DFT results

formula & space group & system & functional & result \\
\hline
Hf4CoNi3Ge4 & I-42m & (001) in-plane biaxial strain of -1% & r2SCAN meta-GGA & density of states within about 0.4 eV of the Fermi level 0.561 states/eV per atom; energy relative to the unstrained cell 2.882 meV/atom; mean in-plane stress, positive in tension -2.902 GPa \\
SnGeCSi5 & P222 & - & rSCAN & density of states within about 0.4 eV of the Fermi level 0.141 states/eV per atom \\
Ti3InN2 & P63/mmc & neutral point defect v_{In}, supercell of 48 atoms & HSE06 hybrid DFT & density of states within about 0.4 eV of the Fermi level 0.423 states/eV per atom \\
FeIr6Pt & P4/mmm & point defect Co_{Ir} (next to 2 Fe, 8 Ir and 2 Pt), substitution level 1/24 & HSE06 hybrid DFT & density of states within about 0.4 eV of the Fermi level 0.686 states/eV per atom; spin polarisation near the Fermi level 5.24 %; net spin moment of the cell 17.73 μB; largest spin moment on one atom 3.657 μB \\